First-principles data

orthorhombic Ga8Rh3Tb3 in Immm, No. 71
functional: r2SCAN
E_f: -0.8 eV atom⁻¹

orthorhombic WNbSi in Pnma, No. 62
functional: SG4
E_f: -0.5 eV atom⁻¹

Ca4RhCu3 in Pmm2
functional: r2SCAN
E_f: -0.2 eV atom⁻¹

trigonal SbSe2 in P-3m1, No. 164
functional: mBEEF
remark: doubtful: it includes the strain energy of another functional's geometry
E_f: -0.1 eV atom⁻¹